In2Pd (space group I4/mcm) by SCAN+rVV10 => cell volume 239.0 Å³, number of formula units Z 4, volume per atom 19.92 Å³
PtAu (space group P63/mmc) by HISS => volume of the conventional unit cell 64.79 Å³, number of formula units Z 2
TiCuTlN2 (space group P-4m2) by DFT (r2SCAN) => unit-cell volume (5 atoms) 82.29 Å³, volume per atom 16.46 Å³
Pd2Co3Fe5 (space group P4/mmm) by DFT (LDA) => volume of the conventional unit cell (10 atoms) 114.6 Å³, volume per atom 11.46 Å³
TbMnSb2 (space group P4/nmm) by DFT (r2SCAN) (remark: doubtful: the cell isn't fully relaxed) => volume of the unit cell 197.6 Å³, number of atoms in the cell 8, volume per atom 24.70 Å³
SnZnNa2S4 (space group Pmn21) by hybrid DFT (HSE06) => cell volume V 405.9 Å³, number of atoms in the cell 16
monoclinic ScOF (space group P21/c) by DFT (r2SCAN) => unit cell volume 138.4 Å³, number of atoms in the cell 12
Bi4KRb (space group I-4m2) by PET-MAD-S 1.6 (machine-learned potential) (remark: doubtful) => unit cell volume (12 atoms) 437.1 Å³
Cu2BeGeSe3S (space group Cm) by hybrid DFT (HSE06) => unit-cell volume 313.9 Å³, number of formula units Z 2
Al2CuAgSe4 (space group Amm2) by PBEsol+D3(BJ) => conventional cell volume (16 atoms) 359.8 Å³
Hf2GeSi3 (space group Amm2) by DFT (r2SCAN) => conventional cell volume 199.0 Å³, number of atoms in the cell 12
Rh3Mn2As (space group P-3m1) by DFT (r2SCAN) => unit-cell volume 84.12 Å³, number of atoms in the cell 6
Mg4Pt3H2 (space group I4/mmm) by DFT (r2SCAN) => volume of the conventional unit cell (18 atoms) 235.1 Å³
CaSiN2 (space group Cmce) by hybrid DFT (HSE06) => unit-cell volume (32 atoms) 401.8 Å³, volume per atom 12.55 Å³
ZrBaS3 (space group Cmmm) by DFT-PBEsol => conventional cell volume (20 atoms) 490.8 Å³, volume per atom 24.54 Å³
Ta8HgMg15N24 (space group P1) by r2SCANh => unit cell volume 637.4 Å³, number of formula units Z 1
GaMnSi (space group P4/nmm) by HISS => cell volume V 70.38 Å³, number of atoms in the cell 6
Pt2Rh (space group Cmcm) by r2SCAN+rVV10 => volume of the conventional unit cell (12 atoms) 176.4 Å³
FeHfGe (space group P-62m) by DFT (r2SCAN) => unit cell volume (Z = 3) 140.2 Å³, volume per atom 15.58 Å³
Li2PdGa (space group F-43m) by optB88-vdW => unit cell volume 229.4 Å³, number of formula units Z 4, volume per atom 14.34 Å³
Li3Au8 (space group C2/m) by PET-OMAD-S (machine-learned potential) => unit cell volume (Z = 2) 349.6 Å³
WNbAlO7 (space group R3) by DFT (r2SCAN) => unit cell volume (hexagonal axes) 581.4 Å³, number of formula units Z 3
SnCoCuAg (space group F-43m) by DFT (LDA) => cell volume V (16 atoms) 227.2 Å³
Al3GaMn (space group R-3m) by DFT (r2SCAN) => cell volume V (hexagonal axes, 15 atoms) 265.1 Å³
zinc-blende MgSe (space group F-43m) by DFT (r2SCAN) => unit-cell volume 209.4 Å³, number of atoms in the cell 8, volume per atom 26.18 Å³
LaAgPdIn (space group R3m) by DFT (r2SCAN) => cell volume V (hexagonal axes) 282.1 Å³, number of atoms in the cell 12, volume per atom 23.51 Å³
Mg2CaN2 (space group P-3m1) by BLYP => cell volume (Z = 1) 67.95 Å³
Sb2Se3 (space group C2/m) by DFT (LDA) => cell volume 504.1 Å³, number of atoms in the cell 20
Mn2NiBe (space group P4/mmm) by r2SCAN+rVV10 => cell volume V (Z = 3) 134.5 Å³
VAs (space group P63/mmc) by DFT-PBE => cell volume (Z = 2) 61.05 Å³, volume per atom 15.26 Å³
Ta2RuTiPb4O12 (space group I4/mmm) by DFT-PBEsol => cell volume V 507.3 Å³, number of formula units Z 2
ReZrSi (space group P-62m) by DFT (r2SCAN) => cell volume 144.2 Å³, number of formula units Z 3